DFT results

CsBiNb₂O₇ in P4/mmm | MACE-MPA-0 (machine-learned potential) | unit cell volume (11 atoms): 179.5 Å³ | volume per atom: 16.32 Å³
LuEu₂Ge₃ in Fddd | PBE+U | unit cell volume (Z = 16): 2509 Å³
SrCuGe₃ in I4mm | DFT (r2SCAN) | cell volume V (Z = 2): 199.4 Å³
FeS in P4/nmm | HSE06+D3(BJ) | volume of the conventional unit cell: 58.88 Å³ | number of formula units Z: 2
LaReCN2 in P4/mmm | DFT (r2SCAN) | volume of the unit cell: 63.25 Å³ | number of formula units Z: 1 | volume per atom: 12.65 Å³
CsRb₃P₂I₁₀ in Pmm2 | DFT (LDA) | unit cell volume: 662.4 Å³ | number of formula units Z: 1
Rb₂Pd₃S₄ in Fmmm | r2SCAN+rVV10 | unit-cell volume: 868.0 Å³ | number of formula units Z: 4 | volume per atom: 24.11 Å³
Sc₂CrMoN₅ in C2/m | DFT (r2SCAN) | volume of the unit cell: 413.3 Å³ | number of atoms in the cell: 36
KSr2NpO5 in Immm | DFT (r2SCAN) | unit-cell volume: 319.1 Å³ | number of formula units Z: 2 | volume per atom: 17.73 Å³
Ga₂Al₅P₇ in R3m | SevenNet-l3i5+D3(BJ) (machine-learned potential) | unit cell volume (hexagonal axes): 846.7 Å³ | number of atoms in the cell: 42
ZrWO₄F₂ in P1 | DFT (r2SCAN) | unit cell volume: 123.8 Å³ | number of formula units Z: 1 | volume per atom: 15.48 Å³
KLiCoCl₄ in P2₁/m | r2SCAN+U+rVV10 | unit cell volume: 339.5 Å³ | number of formula units Z: 2
CrIr₄Ru in Amm2 | DFT (r2SCAN) | cell volume V (12 atoms): 164.3 Å³
Li₁₀SiP₂S₁₂ in P4₂mc | hybrid DFT (HSE06) | volume of the conventional unit cell: 958.5 Å³ | number of atoms in the cell: 50
Rb₂CrO₄ in C2/m | DFT (r2SCAN) | volume of the conventional unit cell: 524.2 Å³ | number of atoms in the cell: 28
half-Heusler LuNiSb in F4̄3m | DFT (r2SCAN) | unit cell volume (Z = 4): 240.8 Å³
Li₃AuZn in C2/c | hybrid DFT (HSE06) | volume of the conventional unit cell (Z = 4): 305.5 Å³ | volume per atom: 15.28 Å³
In6PSb3As2 in C2 | DFT-PBEsol | unit cell volume: 737.1 Å³ | number of atoms in the cell: 24
Sn in I4/mmm | DFT-PBEsol | cell volume: 313.2 Å³ | number of atoms in the cell: 8
RuNiCuAl3 in P4mm | optB88-vdW | conventional cell volume: 78.94 Å³ | number of atoms in the cell: 6
SrMgIn3 in I-4m2 | DFT-PBEsol | volume of the unit cell (Z = 2): 272.4 Å³
wurtzite HgTe in P63mc | Stillinger-Weber (force field) | unit-cell volume: 134.8 Å³ | number of atoms in the cell: 4
Zn₃STe₂ in P3m1 | Stillinger-Weber (force field) | unit cell volume (Z = 1): 153.0 Å³
Ba₂Ag₅BiSe₃S₃ in Cm | DFT (r2SCAN) | unit cell volume (28 atoms): 700.0 Å³